Simulation summary

Task: estimate the r2SCAN meta-GGA result for Nb2Pb15Se3 in P-6m2.
Answer: total magnetic moment 0.00 μB/formula unit

Task: estimate the r2SCAN meta-GGA result for trigonal YFe2Si3 in P-3m1, #164.
Answer: total magnetic moment 0.00 μB/formula unit

Task: estimate the r2SCAN meta-GGA result for hexagonal Zr2Mn3Ni in P6_3/mmc, #194.
Answer: magnetic moment per formula unit 7.82 μB

Task: estimate the r2SCAN meta-GGA result for rhombohedral Ti2OsPt3Zn2 in R3m, #160.
Answer: magnetic moment 0.00 μB per formula unit

Q: What does r2SCAN meta-GGA give for monoclinic SrCdAlF7 in P2/c, #13?
A: The magnetic moment is 0.00 μB/formula unit.

Q: What does r²SCAN+U give for monoclinic CsNiNbO2F4 in C2, #5?
A: The net magnetic moment per formula unit is 0.00 μB.

Q: What does r2SCAN meta-GGA give for triclinic KAg2HfF8 in P-1, #2?
A: The magnetic moment per formula unit is 0.00 μB.

Q: What does r2SCAN meta-GGA give for CaLaTi2O6 in Pmn21?
A: The total magnetic moment is 0.93 μB per formula unit.

Q: What does r²SCAN+rVV10 give for orthorhombic Cs2Mg2SiSe in Pmma, #51?
A: The net magnetic moment is 0.00 μB/formula unit.

Task: estimate the r²SCAN+rVV10 result for Ba4Mg3Al5 in P63/mmc.
Answer: net moment 0.00 μB per formula unit

Q: What does DFT-LDA give for InScTi2Ag2 in I4mm?
A: The net moment is 0.00 μB per formula unit.

Q: What does r2SCAN meta-GGA give for triclinic Ir7MoN16 in P1, #1 (remark: the magnetic order is undecided)?
A: The total spin moment per formula unit is 1.07 μB.

Task: estimate the DFT-LDA result for tetragonal CrPd5Cu2 in I4/mmm, #139 (remark: not the ground state).
Answer: magnetic moment per formula unit 2.84 μB

Q: What does r2SCAN meta-GGA give for tetragonal Ti12In3Ga in P4/mmm, #123?
A: The magnetic moment is 18.01 μB/formula unit.

Task: estimate the r2SCAN meta-GGA result for monoclinic Ba2Ti2SiO8 in Cm, #8.
Answer: total spin moment 0.00 μB per formula unit

Task: estimate the r²SCAN+rVV10 result for monoclinic Sr2RuSnO6 in C2/m, #12 (remark: another spin order may be lower).
Answer: magnetic moment 2.0 μB/formula unit

Task: estimate the r2SCAN meta-GGA result for triclinic Ta3O4 in P-1, #2.
Answer: magnetic moment per formula unit 0.00 μB

Task: estimate the r2SCAN meta-GGA result for rhombohedral YCu3S3 in R-3, #148.
Answer: net magnetic moment 0.00 μB/formula unit

Task: estimate the r2SCAN meta-GGA result for orthorhombic YFeGeSi in Cmcm, #63.
Answer: net moment 0.00 μB per formula unit

Task: estimate the r2SCAN meta-GGA result for rhombohedral CuGeAsSe in R3m, #160.
Answer: total spin moment 0.00 μB/formula unit

Q: What does r2SCAN meta-GGA give for SrV2H6 in Fd-3m?
A: The total spin moment per formula unit is 0.00 μB.

Task: estimate the TASK result for monoclinic KRuO3 in P2_1/m, #11 (remark: another spin order may be lower).
Answer: magnetic moment 1.0 μB per formula unit

Task: estimate the r2SCAN meta-GGA result for cubic AlPuF6 in Fm-3m, #225.
Answer: net moment per formula unit 5.00 μB

Q: What does r2SCAN meta-GGA give for orthorhombic TmPt3Si2 in Imma, #74 (remark: 4f moments left out; the magnetic order is undecided)?
A: The magnetic moment is 0.27 μB per formula unit.

Q: What does r2SCAN meta-GGA give for orthorhombic Rb4Nb19O49 in Immm, #71 (remark: the magnetic order is undecided)?
A: The net magnetic moment is 0.69 μB/formula unit.

Q: What does HSE06 hybrid DFT give for orthorhombic Y4CuS3 in Cmmm, #65?
A: The total spin moment per formula unit is 0.00 μB.

Q: What does r²SCAN+rVV10 give for Sc4Ge5Cl in Cmcm?
A: The total spin moment per formula unit is 0.00 μB.

Q: What does HSE06 hybrid DFT give for orthorhombic MgMn2Hg2Te5 in Imm2, #44 (remark: another spin order may be lower)?
A: The total spin moment is 10.0 μB/formula unit.

Q: What does HSE06 hybrid DFT give for tetragonal VBPO in P4/nmm, #129 (remark: another spin order may be lower)?
A: The magnetic moment is 2.53 μB per formula unit.

Task: estimate the r2SCAN meta-GGA result for AlB2-type chromium diboride.
Answer: net magnetic moment 0.00 μB per formula unit

Q: What does optPBE-vdW give for C10H2CuF12O4 in P-1?
A: The net magnetic moment is 1.00 μB/formula unit.

Q: What does r2SCAN meta-GGA give for DyCu2Si2 in I4/mmm (remark: other calculations of this phase find no net moment)?
A: The magnetic moment is 4.79 μB per formula unit.